1. MoW3 (Fm-3m): PBEsol volume of the conventional unit cell 249.6 Å³, number of formula units Z 4
2. Ba3InN (C2/m): rev-vdW-DF2 unit cell volume 697.2 Å³, number of atoms in the cell 20
3. rock-salt AgBr (Fm-3m): LAK conventional cell volume 209.5 Å³, number of formula units Z 4
4. Ge7Si5 (P3m1): PBEsol unit cell volume 259.9 Å³, number of atoms in the cell 12
5. Zr2InC (R3m): r2SCAN+rVV10 volume of the unit cell (hexagonal axes, Z = 3) 218.9 Å³
6. GdBi3O4Cl4 (Pmm2): r2SCAN+D3 unit-cell volume (Z = 1) 220.1 Å³
7. SrCuTe2Se4 (I-42m): r2SCAN+rVV10 unit cell volume 416.6 Å³, number of atoms in the cell 16
8. AgCdSeF (P4/nmm): PET-MAD-S 1.6 (machine-learned potential) conventional cell volume (8 atoms) 140.8 Å³, volume per atom 17.61 Å³
9. KBaVS4 (I-4): PBE volume of the conventional unit cell 420.1 Å³, number of atoms in the cell 14
10. VWGe2Si2 (P4/mmm): SevenNet-0 (machine-learned potential) unit cell volume 84.54 Å³, number of atoms in the cell 6
11. SrLiAgO2 (P-4m2): SevenNet-0 (machine-learned potential) cell volume (20 atoms) 316.1 Å³
12. TiZn2Al (P4/mmm): r2SCAN volume of the conventional unit cell 59.00 Å³, number of formula units Z 1
13. Cs2SrPb2Se4 (C2/m): PBEsol cell volume V 635.8 Å³, number of atoms in the cell 18
14. Sn3S5Se (R3): r2SCAN+rVV10 unit-cell volume (hexagonal axes, Z = 3) 637.8 Å³
15. CuIn5 (Cmmm): PBEsol cell volume 272.0 Å³, number of atoms in the cell 12
16. CsNpF6 (R-3): r2SCAN conventional cell volume (hexagonal axes) 461.0 Å³, number of atoms in the cell 24
17. La2AuO2 (I4/mmm): r2SCAN+rVV10 unit cell volume 208.6 Å³, number of formula units Z 2
18. InAl2Sb3 (P3m1): CHGNet 0.3.0 (machine-learned potential) volume of the conventional unit cell 191.7 Å³, number of formula units Z 1, volume per atom 31.94 Å³
19. CdO (Pm-3m): r2SCAN-L unit cell volume 24.74 Å³, number of formula units Z 1, volume per atom 12.37 Å³
20. Y3Pt2 (P4/mbm): r2SCAN unit cell volume 237.5 Å³, number of formula units Z 2
21. PtCoAl4 (P4/mmm): PBEsol unit cell volume 95.83 Å³, number of atoms in the cell 6
22. Pt7Ag (Fm-3m): N12 volume of the conventional unit cell (32 atoms) 488.9 Å³, volume per atom 15.28 Å³
23. VCoSi (P-62m): r2SCAN conventional cell volume (9 atoms) 107.3 Å³
24. Sc3HfZn4 (P4/mmm): WC volume of the unit cell (8 atoms) 142.4 Å³